According to r²SCAN, PbCl2-type ThS$_{2}$ (Pnma, #62) has an electrons per atom (filled shells, Th 6d) of 2.2, an electrons per atom (filled shells, Th 5f) of 0.6, a band centre from the valence band top (filled shells, Th 5f) of -1.94 eV, an electrons per atom (filled shells, S 3p) of 4.5 and a band centre from the valence band top (filled shells, S 3p) of -2.42 eV.

According to r²SCAN, the Ba-Mg-Au-Al compound Ba$_{2}$MgAu$_{4}$Al$_{3}$ (P$\bar{4}$m2, #115) has a field gradient Vzz (Ba) of -3.98 ×10²¹ V/m², a field gradient's asymmetry (Ba) of 0.21, a quadrupole coupling size (Ba) of 22.7 MHz, a highest NQR line (Ba) of 11.4 MHz, a field gradient Vzz (Mg) of 1.82 ×10²¹ V/m² and a field gradient's asymmetry (Mg) of 0.00.

At the r²SCAN level, the (001) surface of Sr3Pt2O6 (C2/c) (ending in Sr over O) shows a work function of 3.5 eV.

According to r2SCAN+rVV10 with HSE06 band edges, a Sc$_{2}$O$_{3}$(100)/BaNiF$_{6}$(10$\bar{1}$0) heterostructure has a valence offset (film less substrate) of 2.10 eV and a conduction offset (film less substrate) of 3.81 eV.

At the HSE06 level, a C$_\text{i}$ center in a-Hf$_{0.1818}$Si$_{0.1818}$N$_{0.1818}$O$_{0.4545}$ (mean over sites) (remark: this method failed its lab check in oxides; a learned potential made the glass) shows a transition level above valence band (0/-2) of 2.70 eV, a transition level below conduction band (0/-2) of 1.69 eV, a transition level above valence band (+2/-2) of 2.49 eV and a transition level below conduction band (+2/-2) of 1.90 eV.

According to r²SCAN, molybdenum manganese gallium carbide (MoMnGaC) (P$\bar{6}$m2, #187) (remark: metallic, and in good metals electrons carry most of the heat) has a bulk over shear modulus of 1.50, a longitudinal sound speed of 5.99 km/s, a transverse sound speed of 3.56 km/s, a mean sound speed of 3.94 km/s, a Debye temperature of 507 K and a minimum lattice thermal conductivity of 1.4 W/(m K).

According to r²SCAN, Cs3Pu(PO4)2 (C2/m) has a site moments (Pu) of 4.43 μB.

According to r2SCAN+rVV10, C$_{3}$H$_{3}$F$_{3}$NNaO$_{3}$S (Pnma, #62) has a hole density of states mass of 7.8 m_e, an effective density of valence states at 300 K of 5.5e+20 per cm³ and a distance to the next valence band of 0.00 eV.

According to r²SCAN, a V$_\text{Mg}$ (q = 0) center in MgSeO$_{3}$ (Pnma, #62) (Mg-rich) has a formation energy of 8.5 eV.

According to r²SCAN, Li$_{2}$PuGeSe$_{4}$ (P2/m, #10) has a net magnetic moment of 0.0 μB/atom.

According to r2SCAN+U, MgNi2IrO6 (R3) has a field gradient Vzz (Mg) of 0.56 ×10²¹ V/m², a field gradient's asymmetry (Mg) of 0.00, a quadrupole coupling size (Mg) of 2.68 MHz and a highest NQR line (Mg) of 0.805 MHz.

According to r²SCAN, the Cr-Fe-Al compound Cr$_{3}$FeAl$_{2}$ (P4mm, #99) has a magnetisation of 0.26 T and a spin polarisation at Fermi level of -2 %.

According to r²SCAN, GaBF$_{4}$ (I$\bar{4}$2m, #121) has a lowest optical phonon at the zone centre (negative if imaginary) of -44.77 cm⁻¹.

At the r2SCAN+rVV10 level, zirconium tin selenide (ZrSnSe$_{3}$) (Pnma, #62) shows a nearest neighbours (Zr–Se) of 2.67 Å and a nearest neighbours (Sn–Se) of 2.72 Å.

According to r2SCAN with HSE06 band edges, an Ag$_\text{Ga}$ center in orthorhombic AgGaS$_{2}$ (in the growth that favours it most) has a formation energy with Fermi level at valence band top (charge -1) of 2.16 eV and a formation energy with Fermi level at valence band top (charge -2) of 3.69 eV.

At the HSE06 with spin–orbit coupling level, ordered Bi$_{2}$Se$_{2.5}$S$_{0.5}$ (C2/m, #12) shows a undoped conductivity over relaxation time (best conducting, 300 K) of 1.2 ×10¹⁸ per Ω m s, a undoped conductivity over relaxation time (best conducting, 600 K) of 6.0 ×10¹⁸ per Ω m s, a undoped conductivity over relaxation time (best conducting, 900 K) of 14 ×10¹⁸ per Ω m s, a undoped conductivity over relaxation time (second, 300 K) of 0.63 ×10¹⁸ per Ω m s, a undoped conductivity over relaxation time (second, 600 K) of 3.4 ×10¹⁸ per Ω m s and a undoped conductivity over relaxation time (second, 900 K) of 8.8 ×10¹⁸ per Ω m s.

At the r²SCAN level, radium strontium palladium fluoride (RaSrPdF$_{6}$) (Aea2, #41) shows a nearest neighbours (Pd–F) of 1.98 Å, a nearest neighbours (Sr–F) of 2.54 Å and a nearest neighbours (Ra–F) of 2.68 Å.

At the r2SCAN+rVV10 level, a EuSbO$_{4}$(001) slab (P2$_{1}$/c, #14) shows a surface energy of 1.5 J/m2.

According to r2SCAN+U+rVV10, cobalt chromium oxide (Co$_{3}$CrO$_{8}$) (C2/m, #12) has a hole mass within layers of 1.7 m_e, a hole density of states mass of 5.7 m_e, an effective density of valence states at 300 K of 3.4e+20 per cm³, a distance to the next valence band of its spin of 0.04 eV and a distance to the valence top of the other spin of 0.33 eV.

According to r2SCAN+U, CrTi$_{2}$V$_{3}$(PO$_{4}$)$_{6}$ (P1, #1) has a calculated band gap of 1.5 eV.

According to GLLB-SC, post-perovskite Al$_{2}$O$_{3}$ (at 1.5 GPa) has a mean electron effective mass of 0.41 m_e.

At the PBEsol level, Fe7Ir (P4/mmm) shows a resistivity at 300 K (a) of 14 μΩ cm and a resistivity at 300 K (c) of 15 μΩ cm.

According to r2SCAN+U, CaMn3V4O12 (C2/m) has an elastic constant (C44) of 99.3 GPa, an elastic constant (C55) of 100 GPa, an elastic constant (C66) of 109 GPa, an elastic constant (C15) of 5.8 GPa, an elastic constant (C25) of -14.1 GPa and an elastic constant (C35) of -16.8 GPa.

At the r²SCAN level, the Hf-Rh-Pd compound Hf$_{4}$RhPd (Cmmm, #65) shows an interband ε2 (3 eV) of 16 and an interband ε2 (5 eV) of 9.7.

At the r²SCAN level, KSr$_{4}$(BO$_{3}$)$_{3}$ (Ama2, #40) shows a distance to the next valence band of 0.00 eV.

At the r2SCAN+rVV10 level, CaPS$_{4}$ (P$\bar{1}$, #2) shows an elastic constant (C45) of -2.3 GPa, an elastic constant (C46) of -5.3 GPa and an elastic constant (C56) of -0.9 GPa.

At the Boltzmann equation in r2SCAN, with Hg's mass set to 65.4 level, Hg2ZnSe3 (Cc) (temperature: 300, mass of: Hg, mass: 65.4) shows a mean width of the phonons, as a share of their frequency, at 300 K by the Boltzmann equation in r2SCAN, with one element's mass changed of 8.91 %.

At the r²SCAN level, hafnium ruthenium silicide (Hf$_{3}$RuSi$_{3}$) (Cmcm, #63) shows a density of 10.40 g/cm³, an energy above competing phases of 22 meV/atom, a cohesive energy of 6.52 eV/atom and a states at Fermi level of 0.52 per eV per atom.

According to r2SCAN+rVV10, a-Si$_{0.89}$Zr$_{0.11}$O$_{x}$N$_{y}$ (N/(N+O) = 0.4) (remark: a learned potential made the glass; this method failed its lab check; its conductivities tend to be low) has a Allen-Feldman thermal conductivity (100 K) of 0.423 W/(m K), a Allen-Feldman thermal conductivity (150 K) of 0.628 W/(m K), a Allen-Feldman thermal conductivity (200 K) of 0.779 W/(m K), a Allen-Feldman thermal conductivity (250 K) of 0.892 W/(m K), a Allen-Feldman thermal conductivity (400 K) of 1.10 W/(m K) and a Allen-Feldman thermal conductivity (500 K) of 1.17 W/(m K).

According to r²SCAN, zirconium nickel copper silicide (Zr$_{2}$NiCu$_{3}$Si$_{4}$) (P$\bar{4}$m2, #115) (remark: metallic, and in good metals electrons carry most of the heat) has a bulk over shear modulus of 1.88, a longitudinal sound speed of 6.59 km/s, a transverse sound speed of 3.67 km/s, a mean sound speed of 4.09 km/s, a Debye temperature of 505 K and a minimum lattice thermal conductivity of 1.3 W/(m K).

At the r2SCAN with the coupling to phonons level, molybdenum technetium silicide (MoTc$_{2}$Si) (P4/mmm, #123) (spin-orbit: if heavy) shows a Sommerfeld coefficient γ in r2SCAN, with any correction for spin-orbit coupling of 5.68 mJ/(mol K²).

At the r²SCAN level, ScHf3Rh12 (P4/mmm) shows a formation energy of -0.7 eV/atom.